| Crystal | Space group | System | Theory | Remark | Result |
|---|---|---|---|---|---|
| Cs2ZrF6 | P-3m1 | Sc on Zr's site | r²SCAN with HSE06 band edges | further charges may be stable | spectral width of the emission at room temperature (e⁻ capture, initial q = 0) 0.99 eV |
| Nb2MoS6 | C2/m | - | r²SCAN+rVV10 | - | real part of the dielectric function at 633 nm 9.8; imaginary dielectric function ε2(633 nm) 14 |
| W3Te2Se4 | P3m1 | - | r²SCAN + spin-orbit coupling | - | r2SCAN+SOC band gap 0.53 eV |
| DyPd2Si2 | I4/mmm | (103) surface, ending in Pd over Si | r2SCAN | - | displacement of surface palladium atoms away from the middle of the slab -0.27 Å |
| HfMoSi4C6 | Pmm2 | - | PBEsol | without LO-TO splitting | highest Γ-point phonon frequency 851 cm-1 |
| monoclinic zirconium(IV) oxide | P2_1/c | gallium-for-zirconium substitution complexed with a strontium-for-zirconium substitution | PBE0 | the host may rearrange around Ga_Zr–Sr_Zr(-1) | E(−1/−3) - E_VBM 2.32 eV |
| Ge2I3Br | C2/m | - | r²SCAN+rVV10 | - | average Bader volume of Ge 18.9 Å3; average Bader volume of I 43.5 Å3; average Bader volume of Br 37.4 Å3 |
| Ti2MoRu | P4/mmm | neutral Mo-on-Ti antisite, 32-atom cell | PBEsol | - | electronic density of states near the Fermi level (within about 0.4 eV) 0.784 states/eV per atom |
| Ca3UO6 (tricalcium uranate) | R-3 | - | r²SCAN shifted to the HSE06 gap | - | absorption threshold for vertical transitions at α = 1 μm⁻¹ 4.71 eV; calculated onset energy in excess of the band gap Eg 0.55 eV; absorption threshold for vertical transitions at α = 10 μm⁻¹ 5.26 eV; α_dir(589 nm) 0.00 per μm; ideal solar conversion efficiency of a 0.5 micron thick PV cell without phonon-assisted absorption 0.0 % |
| ZrSSe | P-3m1 | on the lattice of PtSSe | r2SCAN | - | electronic density of states near the Fermi level (within about 0.2 eV) 0.125 states/eV per atom |
| delafossite copper(I) gallium oxide | R-3m | - | HSE06 | - | ε∞ 4.75; refractive index n 2.18; double refraction 0.238; electronic zero-frequency reflectivity R(0) 0.138; electronic polarizability 5.78 Å³ per formula unit |
| (001) intermetallic RhPtPd4 surface | C2/m | 4.2 Å thick film | r2SCAN | - | WF 5.29 eV |
| Cu5AgNi2 | I4/mmm | - | PBEsol | - | V/N 11.7 A^3/atom |
| Sr2SI2 | P-3m1 | - | rev-vdW-DF2 | - | V/N 36.7 A^3/atom |
| calcium lanthanum iron oxide CaLa2FeO6 | P-1 | - | r²SCAN+U | - | maximum integrated spin magnetization within an atomic sphere 1.86 Bohr magnetons |
| Sr2Ag3US6 | C2/m | - | r²SCAN shifted to the HSE06 gap | - | index of refraction at 4° to the b-axis for a wavelength of 589 nm 2.87; refractive index at 589 nm nearly normal to the bc plane 2.98; refractive index at 589 nm at 5° to the c axis 3.37 |
| C8H4O4Sn | C2 | - | r²SCAN+rVV10 | - | electron effective mass 2.90 m₀ |
| RbLiCd3O4 | Cm | +1% uniaxial strain along [010] | revTPSS | - | calculated band gap 0.81 eV |
| cesium strontium plutonium oxide Cs2Sr2PuO6 | C2/m | - | r2SCAN | - | electron DOS effective mass 6.4 m₀; effective conduction band density of states (300 K) 4.1e+20 per cm³; energy distance to the next-lowest conduction band with the same spin orientation 0.00 eV; E_CBM(opposite spin) − E_CBM 0.66 eV; hole mass 26 m₀; hole DOS mass mdh 11 m₀ |
| In5AlP2As4 | P4mm | uniaxially strained by +2% along [110] | PET-OMat-S (machine-learned potential) | - | V/N 22.9 A^3/atom |
| Ag(111)/ε-TaN-type TaN(11−20) interface | - | - | r²SCAN+rVV10 | - | interface separation energy 1.26 J/m^2; metal–substrate work of adhesion Wa (not exceeding 2σ_metal) 1.26 J/m^2; wetting angle θ 89.2 degrees; separation between the metal and substrate slabs 2.23 Å |
| beta′-molybdic anhydride | - | neutral molybdenum vacancy defect, molybdenum chemical potential at its upper limit | r²SCAN+U | - | E_f 10.39 eV |
| CaPd4GaSn2 | R-3m | - | r2SCAN | - | real part of the dielectric function at 633 nm -6.1; imaginary dielectric function ε2(633 nm) 12 |
| intermetallic ZrNbMoIr | F-43m | - | r2SCAN | - | elastic modulus c11 407 GPa; elastic modulus c12 126 GPa; elastic modulus c44 78.6 GPa |